Computed values

Formula & Space group & Method & Result \\
\hline
Ti2TaC3 & Cmmm & r²SCAN & volume of the conventional unit cell 251.8 Å³; number of atoms in the cell 24 \\
Ca1 O2 Zn1 & R-3m & vdW-DF3-opt1 & volume of the conventional unit cell (hexagonal axes, Z = 3) 187.8 Å³; volume per atom 15.65 Å³ \\
Cu2 Pd4 Sc1 Y1 & Cmmm & SevenNet-l3i5 (machine-learned potential) & volume of the conventional unit cell (Z = 2) 265.0 Å³ \\
Ca1 Ir2 P2 & P3221 & PBE & volume of the conventional unit cell (Z = 3) 272.4 Å³ \\
Al2 As1 P1 & R-3m & PBE & volume of the conventional unit cell (hexagonal axes) 209.2 Å³; number of formula units Z 3 \\
K1 La1 O6 Zr2 & P4/mmm & r²SCAN & volume of the conventional unit cell (Z = 1) 141.2 Å³ \\
Al1 As2 Ga3 Se1 Sn1 & Cm & r²SCAN & volume of the conventional unit cell (16 atoms) 397.3 Å³; volume per atom 24.83 Å³ \\
KH & Fm-3m & PBE & volume of the conventional unit cell 181.8 Å³; number of atoms in the cell 8 \\
La1 Mg1 Rh4 & F-43m & r²SCAN & volume of the conventional unit cell 421.7 Å³; number of formula units Z 4 \\
As2 Ba2 Be1 & Cmc21 & r2SCAN+SOC & volume of the conventional unit cell (20 atoms) 616.2 Å³ \\
Mg2HgO3 & P4/nmm & PET-OMat-S (machine-learned potential) & volume of the conventional unit cell 143.8 Å³; number of formula units Z 2 \\
Ca2 O6 Sc1 Ta1 & P4/mmm & SOGGA & volume of the conventional unit cell (Z = 1) 127.7 Å³; volume per atom 12.77 Å³ \\